trigonal MgPtTeO$_6$ in P-31c, T/K = 600 by r²SCAN -> frequency at 50% cumulative lattice thermal conductivity for 100 nm grains 106 cm⁻¹, frequency at 90% cumulative lattice thermal conductivity for 100 nm grains 212 cm⁻¹
tetragonal Ga$_2$TeSe$_2$ in I4$_1$md, T/K = 600 by r²SCAN+rVV10 -> frequency at 50% cumulative lattice thermal conductivity for 100 nm grains 32 cm⁻¹, frequency at 90% cumulative lattice thermal conductivity for 100 nm grains 128 cm⁻¹
rhombohedral LaBiO$_3$ in R3c, T/K = 300 by r²SCAN -> frequency at 50% cumulative lattice thermal conductivity for 100 nm grains 50 cm⁻¹, frequency at 90% cumulative lattice thermal conductivity for 100 nm grains 194 cm⁻¹
cubic double perovskite Ba$_2$MgWO$_6$, T/K = 300 by r²SCAN -> frequency at 50% cumulative lattice thermal conductivity for 100 nm grains 86 cm⁻¹, frequency at 90% cumulative lattice thermal conductivity for 100 nm grains 345 cm⁻¹
rhombohedral Mg$_2$SeBr$_2$ in R-3m, T/K = 300 by r²SCAN+rVV10 -> frequency at 50% cumulative lattice thermal conductivity for 100 nm grains 68 cm⁻¹, frequency at 90% cumulative lattice thermal conductivity for 100 nm grains 135 cm⁻¹
orthorhombic BaSi$_6$ON$_8$ in Imm2, T/K = 600 by r²SCAN -> frequency at 50% cumulative lattice thermal conductivity for 100 nm grains 241 cm⁻¹, frequency at 90% cumulative lattice thermal conductivity for 100 nm grains 559 cm⁻¹
LaNiTeO6 in C2, T/K = 600 by r²SCAN+U -> frequency at 50% cumulative lattice thermal conductivity for 100 nm grains 73 cm⁻¹, frequency at 90% cumulative lattice thermal conductivity for 100 nm grains 286 cm⁻¹
SrCoAs2O7 in P21/c, at 600 K by r²SCAN+U -> frequency at 50% cumulative lattice thermal conductivity for 100 nm grains 52 cm⁻¹, frequency at 90% cumulative lattice thermal conductivity for 100 nm grains 158 cm⁻¹
monoclinic Sr$_2$Ca$_3$Sb$_4$ in P2$_1$/c, T/K = 300 by r²SCAN+rVV10 -> frequency at 50% cumulative lattice thermal conductivity for 100 nm grains 39 cm⁻¹, frequency at 90% cumulative lattice thermal conductivity for 100 nm grains 100 cm⁻¹
tetragonal ordered Mg$_{0.25}$Hg$_{0.25}$Zn$_{0.5}$S in I-42m, T/K = 300 by r²SCAN -> frequency at 50% cumulative lattice thermal conductivity for 100 nm grains 72 cm⁻¹, frequency at 90% cumulative lattice thermal conductivity for 100 nm grains 135 cm⁻¹
CsNiF3 in R-3m, at 300 K by r²SCAN+U -> frequency at 50% cumulative lattice thermal conductivity for 100 nm grains 47 cm⁻¹, frequency at 90% cumulative lattice thermal conductivity for 100 nm grains 187 cm⁻¹
monoclinic BaAl$_2$Si$_2$O$_8$ in P2$_1$/c, T/K = 300 by r²SCAN -> frequency at 50% cumulative lattice thermal conductivity for 100 nm grains 61 cm⁻¹, frequency at 90% cumulative lattice thermal conductivity for 100 nm grains 349 cm⁻¹
SrUO4 in R-3m, at 300 K by r²SCAN -> frequency at 50% cumulative lattice thermal conductivity for 100 nm grains 95 cm⁻¹, frequency at 90% cumulative lattice thermal conductivity for 100 nm grains 386 cm⁻¹
triclinic BaH$_2$SiP$_4$O$_{14}$ in P-1, T/K = 600 by r²SCAN -> frequency at 90% cumulative lattice thermal conductivity for 100 nm grains 576 cm⁻¹
trigonal Y$_2$O$_2$(CN$_2$) in P-3m1, T/K = 300 by r²SCAN -> frequency at 50% cumulative lattice thermal conductivity for 100 nm grains 118 cm⁻¹, frequency at 90% cumulative lattice thermal conductivity for 100 nm grains 210 cm⁻¹
orthorhombic BaFe$_2$OS$_2$ in Pmmn, T/K = 300 by r²SCAN -> frequency at 50% cumulative lattice thermal conductivity for 100 nm grains 60 cm⁻¹, frequency at 90% cumulative lattice thermal conductivity for 100 nm grains 131 cm⁻¹
triclinic AgMg$_2$WO$_6$ in P1, T/K = 600 by r²SCAN -> frequency at 50% cumulative lattice thermal conductivity for 100 nm grains 61 cm⁻¹, frequency at 90% cumulative lattice thermal conductivity for 100 nm grains 231 cm⁻¹
ζ-V$_2$O$_5$, T/K = 600 by r²SCAN -> frequency at 50% cumulative lattice thermal conductivity for 100 nm grains 84 cm⁻¹, frequency at 90% cumulative lattice thermal conductivity for 100 nm grains 451 cm⁻¹
monoclinic LiSmO$_2$ in P2$_1$/c, T/K = 300 by r²SCAN -> frequency at 50% cumulative lattice thermal conductivity for 100 nm grains 65 cm⁻¹, frequency at 90% cumulative lattice thermal conductivity for 100 nm grains 398 cm⁻¹
cubic Ag$_3$TaS$_4$ in P-43m, T/K = 300 by r²SCAN+rVV10 -> frequency at 50% cumulative lattice thermal conductivity for 100 nm grains 23 cm⁻¹, frequency at 90% cumulative lattice thermal conductivity for 100 nm grains 50 cm⁻¹
trigonal Ac$_4$O$_2$S$_3$F$_2$ in P-3m1, T/K = 300 by r²SCAN -> frequency at 50% cumulative lattice thermal conductivity for 100 nm grains 70 cm⁻¹, frequency at 90% cumulative lattice thermal conductivity for 100 nm grains 133 cm⁻¹
cubic Na$_3$Mg(CO$_3$)$_2$Cl in Fd-3, T/K = 300 by r²SCAN -> frequency at 50% cumulative lattice thermal conductivity for 100 nm grains 54 cm⁻¹, frequency at 90% cumulative lattice thermal conductivity for 100 nm grains 197 cm⁻¹
orthorhombic Ti$_2$VO$_4$ in Fdd2, T/K = 300 by r²SCAN+U -> frequency at 50% cumulative lattice thermal conductivity for 100 nm grains 113 cm⁻¹, frequency at 90% cumulative lattice thermal conductivity for 100 nm grains 268 cm⁻¹
Sr2YbNbO6 in P21/c, at 600 K by r²SCAN -> frequency at 50% cumulative lattice thermal conductivity for 100 nm grains 62 cm⁻¹, frequency at 90% cumulative lattice thermal conductivity for 100 nm grains 197 cm⁻¹
β-zinc tetraborate, T/K = 600 by r²SCAN -> frequency at 50% cumulative lattice thermal conductivity for 100 nm grains 136 cm⁻¹, frequency at 90% cumulative lattice thermal conductivity for 100 nm grains 639 cm⁻¹
CsTmSiS4 in P212121, T/K = 600 by r²SCAN+rVV10 -> frequency at 50% cumulative lattice thermal conductivity for 100 nm grains 43 cm⁻¹, frequency at 90% cumulative lattice thermal conductivity for 100 nm grains 176 cm⁻¹
orthorhombic CaGeS$_2$ in Pmc2$_1$, T/K = 600 by r²SCAN -> frequency at 50% cumulative lattice thermal conductivity for 100 nm grains 72 cm⁻¹, frequency at 90% cumulative lattice thermal conductivity for 100 nm grains 216 cm⁻¹
rhombohedral La$_2$SF$_4$ in R-3m, T/K = 300 by r²SCAN -> frequency at 50% cumulative lattice thermal conductivity for 100 nm grains 77 cm⁻¹, frequency at 90% cumulative lattice thermal conductivity for 100 nm grains 180 cm⁻¹
orthorhombic SrCaMgSbAs in Cmc2$_1$, T/K = 600 by r²SCAN+rVV10 -> frequency at 50% cumulative lattice thermal conductivity for 100 nm grains 51 cm⁻¹, frequency at 90% cumulative lattice thermal conductivity for 100 nm grains 105 cm⁻¹
monoclinic Hg$_2$WO$_4$ in C2/c, T/K = 600 by r²SCAN+rVV10 -> frequency at 50% cumulative lattice thermal conductivity for 100 nm grains 37 cm⁻¹, frequency at 90% cumulative lattice thermal conductivity for 100 nm grains 598 cm⁻¹
trigonal BaSnTeO$_6$ in P312, T/K = 600 by r²SCAN -> frequency at 50% cumulative lattice thermal conductivity for 100 nm grains 69 cm⁻¹, frequency at 90% cumulative lattice thermal conductivity for 100 nm grains 249 cm⁻¹
V5S6 in P-31c, at 300 K by r²SCAN -> frequency at 50% cumulative lattice thermal conductivity for 100 nm grains 95 cm⁻¹, frequency at 90% cumulative lattice thermal conductivity for 100 nm grains 182 cm⁻¹